r2SCAN gives IrP4 (No. 14) an interband ε2 (3 eV) of 9.0 and an interband ε2 (5 eV) of 20.
r2SCAN predicts that YInSi (Cmcm) has an interband ε2 (3 eV) of 14 and an interband ε2 (5 eV) of 7.3.
r2SCAN predicts that Mg5Ga4Al4 (No. 87) has an interband ε2 (3 eV) of 15 and an interband ε2 (5 eV) of 2.7.
r2SCAN gives YMg4S5 (No. 139) an interband ε2 (0.5 eV) of 3.1, an interband ε2 (0.75 eV) of 2.3, an interband ε2 (1 eV) of 0.78, an interband ε2 (1.25 eV) of 1.9, an interband ε2 (1.5 eV) of 1.2 and an interband ε2 (2 eV) of 0.53.
r2SCAN+rVV10 predicts that Sc2SbTe (No. 194) has an interband ε2 (3 eV) of 9.3 and an interband ε2 (5 eV) of 9.0.
r2SCAN predicts that NbIrSi (P21/m) has an interband ε2 (3 eV) of 18 and an interband ε2 (5 eV) of 11.
r2SCAN predicts that NiPt4Au (P4/mmm) has an interband ε2 (3 eV) of 11 and an interband ε2 (5 eV) of 5.0.
r2SCAN predicts that CaYCuSi3 (No. 69) has an interband ε2 (3 eV) of 12 and an interband ε2 (5 eV) of 8.6.